Calculated properties

r2SCAN run on LaNiAsN in P4/nmm finished: plasma frequency = 3.28 eV, rms Fermi velocity = 4.43 ×10⁵ m/s, resistivity times mean free path = 21.0 ×10⁻¹⁶ Ω m², lowest plasma frequency = 2.13 eV, highest plasma frequency = 3.73 eV, resistivity times mean free path along best axis = 16.9 ×10⁻¹⁶ Ω m²
r2SCAN run on skutterudite rhodium triphosphide finished: plasma frequency = 0.86 eV, rms Fermi velocity = 2.79 ×10⁵ m/s, resistivity times mean free path = 266 ×10⁻¹⁶ Ω m²
r2SCAN run on Sc5Mg4Cu in P4/mmm finished: plasma frequency = 3.40 eV, rms Fermi velocity = 3.45 ×10⁵ m/s, resistivity times mean free path = 16.2 ×10⁻¹⁶ Ω m², lowest plasma frequency = 3.30 eV, highest plasma frequency = 3.45 eV, resistivity times mean free path along best axis = 16.0 ×10⁻¹⁶ Ω m²
r2SCAN run on AlB2-type gadolinium disilicide finished: plasma frequency = 4.80 eV, rms Fermi velocity = 7.24 ×10⁵ m/s, resistivity times mean free path = 16.5 ×10⁻¹⁶ Ω m², lowest plasma frequency = 3.40 eV, highest plasma frequency = 5.36 eV, resistivity times mean free path along best axis = 13.5 ×10⁻¹⁶ Ω m²
r2SCAN run on Ca2Mg5Ag3 in Cmc21 finished: plasma frequency = 4.27 eV, rms Fermi velocity = 5.86 ×10⁵ m/s, resistivity times mean free path = 17.0 ×10⁻¹⁶ Ω m², lowest plasma frequency = 3.41 eV, highest plasma frequency = 5.24 eV, resistivity times mean free path along best axis = 12.3 ×10⁻¹⁶ Ω m²
r2SCAN run on Sc4IrAl3 in Pmmm finished: plasma frequency = 2.94 eV, rms Fermi velocity = 4.63 ×10⁵ m/s, resistivity times mean free path = 27.6 ×10⁻¹⁶ Ω m², lowest plasma frequency = 1.92 eV, highest plasma frequency = 4.05 eV, resistivity times mean free path along best axis = 15.7 ×10⁻¹⁶ Ω m²
r2SCAN run on La6Rh2Ir in P21/c finished: plasma frequency = 1.89 eV, rms Fermi velocity = 2.00 ×10⁵ m/s, resistivity times mean free path = 30.0 ×10⁻¹⁶ Ω m², lowest plasma frequency = 1.78 eV, highest plasma frequency = 1.94 eV, resistivity times mean free path along best axis = 27.9 ×10⁻¹⁶ Ω m²
r2SCAN run on LaNiB4 in I4/mmm finished: plasma frequency = 2.45 eV, rms Fermi velocity = 2.49 ×10⁵ m/s, resistivity times mean free path = 22.3 ×10⁻¹⁶ Ω m², lowest plasma frequency = 2.38 eV, highest plasma frequency = 2.59 eV, resistivity times mean free path along best axis = 20.4 ×10⁻¹⁶ Ω m²
r2SCAN run on Tb3Ni13B2 in P6/mmm finished: plasma frequency = 2.57 eV, rms Fermi velocity = 2.50 ×10⁵ m/s, resistivity times mean free path = 20.7 ×10⁻¹⁶ Ω m², lowest plasma frequency = 2.49 eV, highest plasma frequency = 2.60 eV, resistivity times mean free path along best axis = 20.4 ×10⁻¹⁶ Ω m²
r2SCAN run on MgPtGa6 in C2/m finished: plasma frequency = 5.89 eV, rms Fermi velocity = 8.63 ×10⁵ m/s, resistivity times mean free path = 12.9 ×10⁻¹⁶ Ω m², lowest plasma frequency = 5.48 eV, highest plasma frequency = 6.48 eV, resistivity times mean free path along best axis = 10.7 ×10⁻¹⁶ Ω m²
r2SCAN run on Mg2Ag5In5 in Pmmm finished: plasma frequency = 6.26 eV, rms Fermi velocity = 10.1 ×10⁵ m/s, resistivity times mean free path = 13.4 ×10⁻¹⁶ Ω m², lowest plasma frequency = 5.37 eV, highest plasma frequency = 7.03 eV, resistivity times mean free path along best axis = 11.0 ×10⁻¹⁶ Ω m²
r2SCAN run on Fe2Ir3Zn in P4/mmm finished: plasma frequency = 5.18 eV, rms Fermi velocity = 6.30 ×10⁵ m/s, resistivity times mean free path = 14.4 ×10⁻¹⁶ Ω m², lowest plasma frequency = 4.24 eV, highest plasma frequency = 5.59 eV, resistivity times mean free path along best axis = 12.2 ×10⁻¹⁶ Ω m²
r²SCAN+U run on Cu3MgNi4O12 in Im-3 finished: plasma frequency = 2.58 eV, rms Fermi velocity = 3.61 ×10⁵ m/s, resistivity times mean free path = 27.4 ×10⁻¹⁶ Ω m², spin polarisation of current = 100 %
r2SCAN run on Sc3NiPt2Sn3 in P-62m finished: plasma frequency = 3.26 eV, rms Fermi velocity = 5.84 ×10⁵ m/s, resistivity times mean free path = 27.8 ×10⁻¹⁶ Ω m², lowest plasma frequency = 1.30 eV, highest plasma frequency = 5.34 eV, resistivity times mean free path along best axis = 10.8 ×10⁻¹⁶ Ω m²
r2SCAN run on YFeCo3B in P6/mmm finished: plasma frequency = 2.43 eV, rms Fermi velocity = 2.06 ×10⁵ m/s, resistivity times mean free path = 20.6 ×10⁻¹⁶ Ω m², lowest plasma frequency = 2.40 eV, highest plasma frequency = 2.48 eV, resistivity times mean free path along best axis = 20.5 ×10⁻¹⁶ Ω m²
r2SCAN run on YCoRhSi2 in I-4m2 finished: plasma frequency = 4.06 eV, rms Fermi velocity = 4.56 ×10⁵ m/s, resistivity times mean free path = 15.7 ×10⁻¹⁶ Ω m², lowest plasma frequency = 3.48 eV, highest plasma frequency = 5.03 eV, resistivity times mean free path along best axis = 11.3 ×10⁻¹⁶ Ω m²
r2SCAN run on Y2NiPt3Ge4 in P-4m2 finished: plasma frequency = 4.71 eV, rms Fermi velocity = 5.00 ×10⁵ m/s, resistivity times mean free path = 11.9 ×10⁻¹⁶ Ω m², lowest plasma frequency = 4.09 eV, highest plasma frequency = 4.99 eV, resistivity times mean free path along best axis = 10.5 ×10⁻¹⁶ Ω m²
r2SCAN run on Pu2MgGe2 in P4/mbm finished: plasma frequency = 1.26 eV, rms Fermi velocity = 1.23 ×10⁵ m/s, lowest plasma frequency = 0.72 eV, highest plasma frequency = 1.46 eV
r2SCAN run on YSc2SnC in P4/mmm finished: plasma frequency = 2.96 eV, rms Fermi velocity = 3.68 ×10⁵ m/s, resistivity times mean free path = 21.1 ×10⁻¹⁶ Ω m², lowest plasma frequency = 2.94 eV, highest plasma frequency = 2.97 eV, resistivity times mean free path along best axis = 20.6 ×10⁻¹⁶ Ω m²
r2SCAN run on ZrRh2Al5 in I4/mmm finished: plasma frequency = 3.50 eV, rms Fermi velocity = 3.69 ×10⁵ m/s, resistivity times mean free path = 16.8 ×10⁻¹⁶ Ω m², lowest plasma frequency = 2.47 eV, highest plasma frequency = 3.91 eV, resistivity times mean free path along best axis = 13.6 ×10⁻¹⁶ Ω m²
r2SCAN run on LaZr2Cu in P4mm finished: plasma frequency = 3.71 eV, rms Fermi velocity = 4.24 ×10⁵ m/s, resistivity times mean free path = 15.6 ×10⁻¹⁶ Ω m², lowest plasma frequency = 2.58 eV, highest plasma frequency = 4.16 eV, resistivity times mean free path along best axis = 12.5 ×10⁻¹⁶ Ω m²
r2SCAN run on Sr4GeP in P4/mmm finished: plasma frequency = 2.30 eV, rms Fermi velocity = 4.50 ×10⁵ m/s, resistivity times mean free path = 46.8 ×10⁻¹⁶ Ω m², lowest plasma frequency = 2.22 eV, highest plasma frequency = 2.46 eV, resistivity times mean free path along best axis = 42.9 ×10⁻¹⁶ Ω m²
r2SCAN run on Zr3Ni2Pt2As4 in Pm finished: plasma frequency = 1.05 eV, rms Fermi velocity = 1.72 ×10⁵ m/s, resistivity times mean free path = 82.4 ×10⁻¹⁶ Ω m², lowest plasma frequency = 0.87 eV, highest plasma frequency = 1.16 eV, resistivity times mean free path along best axis = 63.7 ×10⁻¹⁶ Ω m²
r2SCAN run on SrCaInAl in F-43m finished: plasma frequency = 5.40 eV, rms Fermi velocity = 8.15 ×10⁵ m/s, resistivity times mean free path = 14.7 ×10⁻¹⁶ Ω m²